DFT results

Q: What does r²SCAN give for Re3Ru (Imm2)?
A: The energy of formation is -0.06 eV per atom.

Task: estimate the PET-OMat-S (machine-learned potential) result for ordered W0.5Mo0.5Co3 (No. 187).
Answer: shear modulus (Hill average) 131.6 GPa, Young's modulus (Hill average) 334.1 GPa, elastic constant C11 432.3 GPa, elastic constant C12 166.0 GPa, elastic constant C13 129.5 GPa and elastic constant C33 460.6 GPa

Q: What does GGA-PBE give for TiTaCu2 (P4/mmm) (on the lattice of TiTaRu2)?
A: The density of states within about 0.2 eV of the Fermi level is 1.124 states/eV per atom, the mean Fermi velocity is 1.908 10⁵ m/s, the spin polarisation near the Fermi level is -0.30 % and the largest spin moment on one atom is 0.177 μB.

Q: What does GGA-PBEsol give for anatase-type ZrO2 (I41/amd)?
A: The lowest optical phonon at the zone centre (negative if imaginary) is 128.2 cm⁻¹, the mean electronic relative permittivity is 4.477, the mean lattice thermal conductivity at 300 K is 11.47 W/(m K), the lattice thermal conductivity across the c axis at 300 K is 14.04 W/(m K), the mean lattice thermal conductivity at 300 K with a single isotope of each element is 11.57 W/(m K) and the long-wavelength refractive index (mean over directions) is 2.116.
In experiments on ZrO2 (cubic, Fm-3m), the thermal conductivity is 2 W/(m K) (ceramic). In experiments on ZrO2 (fluorite, Fm-3m), the thermal conductivity is 2.1 W/(m K). In experiments on ZrO2 (phase not stated), the electronic permittivity is 4.8 (refractive index squared) and the refractive index is 2.19 (average index).

Task: estimate the GGA-PBEsol result for anti-CdI2-type Ti2O (No. 164).
Answer: resistivity times mean free path, ρλ (in the basal plane) 22.37 10⁻¹⁶ Ω m² and resistivity times mean free path, ρλ (along c) 10.46 10⁻¹⁶ Ω m²

Task: estimate the r²SCAN result for Ru2CuBe3 (No. 164).
Answer: shear modulus 92 GPa and Young's modulus 242 GPa

Q: What does HSE give for MgBeTeS (No. 156)?
A: The volume is 22.8 Å³ per atom.

Task: estimate the AM05+SOC result for CdTe ((110) plane strained biaxially by -1%).
Answer: theoretical smallest direct gap 0.411 eV
When unstrained CdTe (F-43m) is measured, the band gap is 1.5 eV (bulk).

Task: estimate the GGA-PBEsol result for WMoC (No. 156).
Answer: density of states within about 0.2 eV of the Fermi level 0.462 states/eV per atom, mean Fermi velocity 6.603 10⁵ m/s, shear modulus (Hill average) 163.8 GPa, Young's modulus (Hill average) 418.7 GPa, elastic constant C11 532.0 GPa and elastic constant C12 154.3 GPa

Task: estimate the HSE result for NaRhF6 (I-4m2).
Answer: energy of formation -1.81 eV per atom

Task: estimate the r²SCAN result for MnFeScO4 (No. 74).
Answer: largest atomic moment 3.87 μB, magnetisation 0.00 T and lead of parallel spins over the best other order -214 meV per magnetic atom

Q: What does r²SCAN give for LiTbCu2P2 (No. 164)?
A: The density is 6.55 g/cm³, the energy above competing phases is -38 meV/atom and the states at Fermi level is 0.06 per eV per atom.